We ran r2SCAN on Cu3InO6 (Cmmm, No. 65) and found that its average Bader volume of Cu is 8.7 Å3, its average Bader volume of In is 11.2 Å3 and its average Bader volume of O is 11.1 Å3.

We ran r2SCAN on Sc2CuGa2 (C2/m, No. 12) and found that its product of resistivity and electron mean free path along the least favourable axis is 33.3 ×10⁻¹⁶ Ω m².

We ran r2SCAN+rVV10 with HSE06 band edges on Al on Zr's site in Ba2ZrS4 (I4/mmm) (in the growth that favours it most) (remark: The perfect crystal gains by a distortion that a defect or a carrier set off in another calculation, so it is probably unstable at 0 K, and these numbers are for the undistorted form) and found that its defect formation energy E^f for a mid-gap Fermi level is 1.18 eV.

When Hf4Pt4AlInSb2 (I-4, No. 82) is calculated with LAK (remark: doubtful: it includes the strain energy of another functional's geometry), the alloy formation enthalpy from the I-42d parent compounds Hf2Pt2InSb and Hf2Pt2AlSb is 0.094 meV per atom.